crystal, symmetry, method, remark, result
ilmenite-type ZnGeO3, R-3, DFT (r2SCAN), -, "unit cell volume (hexagonal axes, 30 atoms) 297.3 Å³"
CaCu5-type LaCu5, -, vdW-DF-C09, -, unit cell volume (6 atoms) 90.89 Å³
orthorhombic yttrium metaborate, #72, DFT (r2SCAN), -, unit cell volume (Z = 4) 391.6 Å³
L10 manganese aluminum, -, DFT (r2SCAN), -, unit cell volume 26.87 Å³; number of formula units Z 1
trigonal Cu3AsP, #164, r2SCAN+rVV10, -, unit cell volume (Z = 16) 1187 Å³
TaO(AsO4), Pnma, hybrid DFT (HSE06), -, unit cell volume (28 atoms) 441.0 Å³; volume per atom 15.75 Å³
KGa(SeO4)2, C2/m, DFT (r2SCAN), -, unit cell volume (24 atoms) 349.2 Å³
orthorhombic KBr·H2O, #51, r2SCAN+rVV10, -, unit cell volume (Z = 2) 201.7 Å³
Y6Zn2S, P21/c, DFT (r2SCAN), -, unit cell volume (18 atoms) 486.4 Å³
SrCr2As2, I4/mmm, PET-OMat-S (machine-learned potential), doubtful: it relaxed to a cell whose proportions differ from the given one's by over 8%, unit cell volume (10 atoms) 204.2 Å³
orthorhombic BaCu2HfSe4, #23, DFT (r2SCAN), -, unit cell volume 434.9 Å³; number of formula units Z 2
cubic HgPaF6, #225, DFT (r2SCAN), -, unit cell volume 849.0 Å³; number of formula units Z 4
AgMgVSO3, P1, DFT-PBEsol, -, unit cell volume (Z = 1) 118.3 Å³
orthorhombic SnGe2SiO8, #47, SevenNet-l3i5 (machine-learned potential), -, unit cell volume 120.5 Å³; number of formula units Z 1
monoclinic LaMg2MnGaP4, #11, r2SCAN+rVV10, -, unit cell volume (18 atoms) 406.8 Å³
rhombohedral Th5C, #166, DFT (r2SCAN), -, "unit cell volume (hexagonal axes, 18 atoms) 506.0 Å³"